crystal; space group; theory; result
LaPt2Si; R-3m; r2SCAN meta-GGA; unit cell volume (hexagonal axes, Z = 3) 243.9 Å³
RhCuSn3; I4mm; r2SCAN meta-GGA; "unit cell volume 201.5 Å³; number of atoms in the cell 10; volume per atom 20.15 Å³"
double perovskite Ba2NiWO6; -; r2SCAN meta-GGA; volume of the unit cell (40 atoms) 527.1 Å³
RbTl2MoCl8; P2/m; r²SCAN+U+rVV10; "unit-cell volume 336.8 Å³; number of formula units Z 1"
Au6Sb3TeSe2; Cm; r2SCAN meta-GGA; volume of the unit cell (Z = 2) 546.0 Å³
MgZrS3; R-3; r2SCAN meta-GGA; unit cell volume (hexagonal axes, Z = 6) 633.9 Å³
AgAl3; Cmcm; EAM (force field); "cell volume 266.7 Å³; number of atoms in the cell 16; volume per atom 16.67 Å³"
Ti8Si5Ge3; Pm; MACE-MPA-0 (machine-learned potential); "unit cell volume (16 atoms) 245.5 Å³; volume per atom 15.34 Å³"
Ba2LaO3; C2/m; MACE-MPA-0 (machine-learned potential); "volume of the conventional unit cell 247.0 Å³; number of formula units Z 2"
ScMgIrPd; P4mm; r2SCAN meta-GGA; volume of the unit cell (Z = 1) 64.64 Å³
rock-salt InN; Fm-3m; DFT (PBE); cell volume (8 atoms) 103.6 Å³
Ca2Ni4AgSb3; P-4m2; DFT-LDA; "unit-cell volume 181.5 Å³; number of formula units Z 1; volume per atom 18.15 Å³"
ZnAl2Se3Te; P1; DFT (PBEsol); conventional cell volume (7 atoms) 176.2 Å³
Sn2C; I-4m2; DFT (PBEsol); "volume of the unit cell 258.1 Å³; number of formula units Z 4"
Ga5RuO4; P21/m; r2SCAN meta-GGA; "unit-cell volume (Z = 8) 956.0 Å³; volume per atom 11.95 Å³"
ScAlO3 perovskite; -; PBEsol, at 300 K with vibrations, on the crystal relaxed again in that; "unit cell volume 187.4 Å³; number of atoms in the cell 20"